SOGGA predicts that the Hf-Zr-Ti-Sn compound HfZr3Ti3Sn (P3m1, no. 156) has an electronic density of states near the Fermi level (within about 0.4 eV) of 1.104 states/eV per atom.
BEEF-vdW predicts that the Pt-In compound Pt4In (C2/c, no. 15) has an electronic density of states near the Fermi level (within about 0.4 eV) of 0.681 states/eV per atom.
r²SCAN gives a neutral vacant Fe site in Fe-Ir-Rh-Pd compound FeIrRhPd (P4mm, no. 99) (32-atom supercell) an electronic density of states near the Fermi level (within about 0.4 eV) of 0.977 states/eV per atom, a degree of spin polarisation around E_F of 1.72 %, a total spin magnetic moment of the cell of 3.821 Bohr magnetons and a largest on-site spin moment of 3.272 Bohr magnetons.
MS0 predicts that ordered PdSe0.5S1.5 (P2_1, no. 4) has an electronic density of states near the Fermi level (within about 0.4 eV) of 0.084 states/eV per atom.
PBEsol predicts that vanadium incorporated on the Mn sublattice in AlB2-type manganese diboride (1-in-8 replacement) has an electronic density of states near the Fermi level (within about 0.4 eV) of 0.348 states/eV per atom, a degree of spin polarisation around E_F of -20.39 %, a total spin magnetic moment of the cell of 1.497 Bohr magnetons and a largest on-site spin moment of 2.143 Bohr magnetons.
PBEsol gives the V-Cr-Pt compound VCrPt2 (P4/mmm, no. 123) (remark: doubtful) an electronic density of states near the Fermi level (within about 0.4 eV) of 0.818 states/eV per atom, a degree of spin polarisation around E_F of -11.06 %, a largest on-site spin moment of 1.912 Bohr magnetons and a formation energy referenced to the P4/mmm phases of VPt and CrPt of -60.77 meV atom⁻¹.
PBEsol gives CaRu2GeP (Fmm2, no. 42) an electronic density of states near the Fermi level (within about 0.4 eV) of 0.462 states/eV per atom and a frequency of the highest optical mode at Γ in the computed cell of 386.2 cm⁻¹.
PBEsol predicts that Y incorporated on the Cd sublattice in CdSe (cadmium(II) selenide) (Fm-3m, no. 225) (1-in-16 replacement) has an electronic density of states near the Fermi level (within about 0.4 eV) of 0.068 states/eV per atom.
r²SCAN+SOC predicts that Y substituting for Zr (6-fold site) in Zr3AlC2 MAX phase (P63/mmc) (1 in 18) has an electronic density of states near the Fermi level (within about 0.4 eV) of 0.285 states/eV per atom.
HSE06 gives Ni4CuSe8 (nickel copper selenide) (F-43m, no. 216) an electronic density of states near the Fermi level (within about 0.4 eV) of 0.398 states/eV per atom.
HISS predicts that the Gd-Ir-Pt compound GdIr3Pt2 (Cmmm, no. 65) has an electronic density of states near the Fermi level (within about 0.4 eV) of 0.474 states/eV per atom, a degree of spin polarisation around E_F of 0.46 % and a largest on-site spin moment of 7.070 Bohr magnetons.
r²SCAN predicts that a neutral vacant Ni site (site 1 of 2) in Cr-Rh-Ni compound CrRhNi2 (F222, no. 22) (32-atom supercell) (remark: doubtful) has an electronic density of states near the Fermi level (within about 0.4 eV) of 1.114 states/eV per atom, a degree of spin polarisation around E_F of -1.08 %, a total spin magnetic moment of the cell of 0.735 Bohr magnetons and a largest on-site spin moment of 2.750 Bohr magnetons.
HSE06 predicts that Sr2RhAgN (P4/mmm) has an electronic density of states near the Fermi level (within about 0.4 eV) of 0.345 states/eV per atom, a Voigt–Reuss–Hill shear modulus of 35.31 GPa, a polycrystalline Young's modulus (Hill) of 89.93 GPa, a C11 of 102.3 GPa, a C12 of 20.89 GPa and a C13 of 33.45 GPa.
HSE06 gives Pt incorporated on the Pd sublattice (11-fold site) in ZrPd6Si4 (zirconium palladium silicide) (P-6m2, no. 187) (1-in-36 replacement) an electronic density of states near the Fermi level (within about 0.4 eV) of 0.305 states/eV per atom.
HISS predicts that the Mg-La-Ni compound Mg2LaNi9 (R-3m, no. 166) has an electronic density of states near the Fermi level (within about 0.4 eV) of 0.237 states/eV per atom, a degree of spin polarisation around E_F of -3.87 % and a largest on-site spin moment of 0.712 Bohr magnetons.
AM05 gives the Ta-W-Mo compound Ta4W2Mo3 (P-3m1, no. 164) an electronic density of states near the Fermi level (within about 0.4 eV) of 0.637 states/eV per atom.
optB88-vdW predicts that TiCo6Ge6 (titanium cobalt germanide) (P6/mmm, no. 191) ([0001] axis strained uniaxially by -2.25%) has an electronic density of states near the Fermi level (within about 0.4 eV) of 0.726 states/eV per atom.
BEEF-vdW predicts that neutral Cu on the Rh site in Rh-Cu compound RhCu (I4_1/amd, no. 141) (32-atom supercell) has an electronic density of states near the Fermi level (within about 0.4 eV) of 1.147 states/eV per atom.
HSE06 predicts that Hf3MoW2N6 (hafnium molybdenum tungsten nitride) (R32, no. 155) has an electronic density of states near the Fermi level (within about 0.4 eV) of 0.315 states/eV per atom and a frequency of the highest optical mode at Γ in the computed cell of 635.2 cm⁻¹.
vdW-DF3-opt2 predicts that the Ta-Cu-Al compound TaCuAl (Imma, no. 74) has an electronic density of states near the Fermi level (within about 0.4 eV) of 0.596 states/eV per atom.
rVV10 gives ordered Hf0.25Zr0.75Se0.25Te1.75 (Pm, no. 6) an electronic density of states near the Fermi level (within about 0.4 eV) of 0.299 states/eV per atom.
rVV10 predicts that ordered PtSe1.4S0.2Te0.4 (P1, no. 1) (mid pair) has an electronic density of states near the Fermi level (within about 0.4 eV) of 0.332 states/eV per atom and a pair binding energy (negative = bound) of 0.024 eV.
SOGGA11 gives RuPtNiAl3 (P4mm) an electronic density of states near the Fermi level (within about 0.4 eV) of 0.326 states/eV per atom.
PBEsol predicts that Ca3Cu2O4Cl2 (I4/mmm) has an electronic density of states near the Fermi level (within about 0.4 eV) of 0.147 states/eV per atom.
PBEsol gives the Pd-Ni-Zn compound PdNi2Zn3 (P4/mmm, no. 123) an electronic density of states near the Fermi level (within about 0.4 eV) of 0.356 states/eV per atom.
r²SCAN predicts that Mn5B2 (C2/c) (+3% uniaxial strain along [010]) has an electronic density of states near the Fermi level (within about 0.4 eV) of 0.559 states/eV per atom, a degree of spin polarisation around E_F of -30.13 %, a largest on-site spin moment of 3.316 Bohr magnetons, a total energy per atom referenced to zero strain of 8.642 meV atom⁻¹ and a uniaxial stress σ (positive in tension) of 6.360 GPa.
r²SCAN+D3(BJ) gives a neutral Te-on-Se antisite (site 2 of 5) in Hf4SSe5Te2 (P3m1) (36-atom cell) an electronic density of states near the Fermi level (within about 0.4 eV) of 0.184 states/eV per atom.
HSE06 gives Y9Al3SO2 (P-3m1) (+0.75% uniaxial strain along [0001]) an electronic density of states near the Fermi level (within about 0.4 eV) of 0.559 states/eV per atom.
r²SCAN predicts that SrCu2O3 (Pmmn) has an electronic density of states near the Fermi level (within about 0.4 eV) of 0.297 states/eV per atom.
PBEsol predicts that neutral Zr on the Mg site (next to 10 Mg and 2 Zr) in Ca-Mg-Zr compound CaMg14Zr (P-6m2, no. 187) (32-atom supercell) has an electronic density of states near the Fermi level (within about 0.4 eV) of 0.633 states/eV per atom.
r²SCAN predicts that the Sr-Rh-Ga compound Sr2Rh2Ga3 (C2/m, no. 12) has an electronic density of states near the Fermi level (within about 0.4 eV) of 0.420 states/eV per atom.
r²SCAN+D3(BJ) gives Nb3Se2 (niobium selenide) (Fmmm, no. 69) (remark: doubtful: the average over energy may be far from the value at the Fermi level itself, and can even change the other way) an electronic density of states near the Fermi level (within about 0.4 eV) of 0.493 states/eV per atom.